Calculated properties

Ag3C6K2N6Na (P-31m) was studied in r2SCAN shifted to the HSE06 gap, where its ordinary refractive index at 589 nm equals 1.72 and its refractive index n in the crystallographic c direction at λ = 589 nm equals 1.84. Ru4Sc5Y (P4/mmm) was studied in r2SCAN, where its average Bader charge of Y equals -0.18 e, its average Bader charge of Sc equals 1.41 e and its average Bader charge of Ru equals -1.71 e. MnTaMoIr (P4/nmm) was studied in r2SCAN (remark: doubtful), where its calculated band gap equals 0.00 eV. C3NbTa3W2 (P3m1) (P3m1 ordering, 12% unlike pairs) was studied in r2SCAN, where its mass density equals 14.34 g cm⁻³, its average nearest-neighbor distance equals 2.162 Å, its cell length a equals 3.098 Å and its lattice parameter c equals 28.96 Å. β-Ti3Au (Pm-3n) was studied in r2SCAN, from the Fermi surface, where its average plasma frequency equals 2.56 eV. VPd8Pt2 (C2/m) was studied in r2SCAN, where its average volume per atom equals 14.8 Å3/atom. Sr2PtP (P21/m) was studied in r2SCAN+rVV10, where its lightness (L*) equals 71, its colour parameter a* equals -2, its color parameter b* equals 10 and its CIELAB chroma C* equals 11. Within r2SCAN, the (110) surface of Co3Si (Fm-3m) is found to have a vacuum work function of 4.95 eV.